Simulation summary

Compound  Symmetry  Method  Reflectivity at 450 nm [%]  Reflectivity at 550 nm [%]  Reflectivity at 633 nm [%]  Reflectivity at 650 nm [%]
HfCoGa5  P4/mmm, #123  r2SCAN  50  47  53  54
MgCu6Si2  P4/mmm, #123  r2SCAN  53  55  63  65
ScHfPdAu  F-43m  r2SCAN  23  43  57  58
Sc5RuIr4  P4/mmm, #123  r2SCAN  33  50  64  66
La2Rh2Ir5  R-3m  r2SCAN  59  65  67  67
SrCu2Sb2  C2/m, #12  r2SCAN  49  52  51  51
Hf4GaGe  I422, #97  r2SCAN  43  42  43  44
Mo2Rh3Ir3  Pm  r2SCAN  67  65  64  63
V2CuAl  P4/mmm, #123  r2SCAN  56  55  51  50
Ru2Ir  Cmcm, #63  r2SCAN  73  69  65  64
AgGaAl6  P4/mmm, #123  r2SCAN  90  90  91  91
Nb3CrGa2C2  P3m1, #156  r2SCAN  48  49  51  52